Calculations on SrAlSiN3 (space group P21, monoclinic) with r2SCAN yield a static dielectric constant of 11.9.

Calculations on amorphous Si82Al18 oxynitride with 23% N with r2SCAN (remark: a learned potential made the glass) yield a static dielectric constant of 5.238.

With r2SCAN, we obtain for beta-Rb2C2O4 a mean phonon frequency (Rb) of 84 cm-1, a mean phonon frequency (C) of 938 cm-1 and a mean phonon frequency (O) of 463 cm-1.

Calculations on SrMg4Pd2 (space group P42/mnm, tetragonal) with r2SCAN yield an absorption of a small sphere in water (400 to 700 nm) of 27 μm²/μm³ and an absorption of a small sphere in water (700 to 1350 nm) of 3.8 μm²/μm³.

Calculations on MgHfPt2Sb2 (space group I-42d, tetragonal) with r2SCAN yield a nearest neighbours (Hf–Pt) of 2.70 Å, a nearest neighbours (Pt–Sb) of 2.74 Å and a nearest neighbours (Mg–Pt) of 2.80 Å.

With r2SCAN+U, we obtain for HfV2O6 (space group Cm) an energy above hull of 70 meV/atom, a density of 6.20 g/cm³ and a formation energy with spin-orbit coupling of -2.872 eV/atom.

With HSE06, we obtain for CsK2WF6 (space group P21/c, monoclinic) a sizes of the largest moments within atomic spheres (W) of 1.50 μB.

Calculations on largely disordered OsPb on amorphous Al2O3 with r2SCAN (remark: a learned potential made the glass; this method failed its lab check) yield an effective work function of 3.913 eV.

Calculations on Zr2MnIr2CuAl2 (space group P-4m2) with r2SCAN yield a log moment slope with log volume of 0.85 and a hydrostatic bulk modulus of 166 GPa.

With PBEsol+DMFT, we obtain for rhombohedral perovskite LaCuO3 a largest lasting moment of a d shell in the paramagnet of 0.101 μB, a largest instantaneous moment of a d shell of 0.941 μB and a mass enhancement of the quasiparticles of 1.323.

Calculations on Ca2AlGe (space group Amm2, orthorhombic) with r2SCAN yield a volume of 26.3 Å³/atom.

Calculations on BiScO3 (space group R3c) with r2SCAN (remark: with spin-orbit coupling) yield an energy above competing phases of 33 meV/atom.

With r2SCAN, we obtain for SrY4S5 (space group C2/m) an elastic constant (C46) of -24.3 GPa.

With r2SCAN, we obtain for CsSmO2 (space group P63/mmc, hexagonal) an electronic permittivity of 3.89, an ionic permittivity of 14.2, a refractive index of 1.97, a birefringence of 0.068, a reflectance below the gap of 0.107 and an electronic polarisability of 9.15 Å³ per formula unit.

With r2SCAN, we obtain for BaSr (space group Cmmm, orthorhombic) (remark: metallic, and in good metals electrons carry most of the heat) an electronic thermal conductivity by Wiedemann Franz at 300 K of 24 W/(m K), a bulk over shear modulus of 1.70, a longitudinal sound speed of 2.47 km/s, a transverse sound speed of 1.42 km/s, a mean sound speed of 1.58 km/s, a Debye temperature of 119 K and a minimum lattice thermal conductivity of 0.19 W/(m K).

Calculations on AgInSeS (space group Cc, monoclinic) with r2SCAN + spin-orbit coupling yield a valence spin splitting of 9 meV, a valence spin splitting coefficient α of 0.25 eV Å, a conduction spin splitting of 1 meV and a conduction spin splitting coefficient α of 0.24 eV Å.

With r2SCAN+rVV10, we obtain for the (110) face of Ca5Ga2Sb6 (space group Pbam, orthorhombic) (outermost layer Ga, subsurface Sb) a tensile surface stress averaged over directions of 1.4 N/m.

Calculations on GaGe2Bi (space group I-42d) with r2SCAN+rVV10 yield a volume of 27.1 Å³/atom.

With r2SCAN, we obtain for LiGaSi2O6 (space group P21/c, monoclinic) a shear modulus of 72 GPa and a Young's modulus of 176 GPa.

With r2SCAN, we obtain for Zn7Al5 (space group C2/m) a unscreened plasma energy of free electrons of 7.57 eV, a least unscreened plasma energy over polarisations of 6.61 eV, a lowest plasmon of 13.73 eV, a plasmonic quality −ε1/ε2 at 633 nm of 1.7, a sunlight absorbed by an opaque piece of 13 % and a daylight through a 10 nm film of 10 %.

With r2SCAN+rVV10 with HSE06 band edges, we obtain for P6/mmm ThNi2(10-11) on F-43m GaN(110) (remark: this method failed a lab check: a barrier's change between two metals on one substrate) an electron barrier of 1.03 eV and a hole barrier of 1.97 eV.

With r2SCAN, we obtain for CaPt2O4 (space group P42/mmc, tetragonal) a shear modulus of 45.0 GPa, a Young's modulus of 116 GPa, a Poisson ratio of 0.29, a density of 8.89 g/cm³, a hydrostatic bulk modulus of 82.9 GPa and a universal anisotropy index of 1.7.

Calculations on K2TeBr4I2 (space group I4/m, tetragonal) with PBEsol yield a formation energy of -1.10 eV/atom.

Calculations on CsScZnF6 (space group P312, trigonal) with r2SCAN yield a calculated smallest direct gap of 6.245 eV.

With r2SCAN, we obtain for Sc2Zn2In (space group P4/mbm) a bulk modulus of 79 GPa.

With r2SCAN, we obtain for Ca4InAl (space group C2/c, monoclinic) an interband ε2 (3 eV) of 5.0 and an interband ε2 (5 eV) of 4.3.

With r2SCAN, we obtain for Li15Ta16O48 (space group R3, rhombohedral) a net spin moment (with spin-orbit coupling) of 0.99 μB per formula unit.

With r2SCAN+rVV10, we obtain for InZnWOx glass (In:Zn:W = 51:39:10) (remark: a learned potential made the glass) a density of 6.565 g/cm³, a Young's modulus of 93.068 GPa, a mean coordination of the cations of 5.104, a mean bond length of 2.073 Å and a formation energy of -1.778 eV/atom.

With r2SCAN, we obtain for Ti5Fe4Cu (space group P4/mmm) an interband ε2 (0.5 eV) of 56, an interband ε2 (0.75 eV) of 37, an interband ε2 (1 eV) of 28, an interband ε2 (1.25 eV) of 25, an interband ε2 (1.5 eV) of 21 and an interband ε2 (2 eV) of 25.

Calculations on PtNiCuAl (space group Pmmm, orthorhombic) with PBEsol yield a lattice constant a of 3.521 Å, a lattice constant b of 3.745 Å and a lattice constant c of 3.777 Å.

Calculations on CO2 (space group P42/mnm) with PBEsol+D3 yield a formation energy of -1.20 eV/atom.

Calculations on the 2D heterostructure SnS2/WS2 with r2SCAN+rVV10 with HSE06 band edges (remark: this method failed a lab check: barrier for holes) yield a hole barrier from the lower sheet into the upper of 1.521 eV.